Simulation summary

Al3Ga2Ta2Zn in P-4m2 by DFT-r2SCAN -> cell volume per atom 15.4 Å³ per atom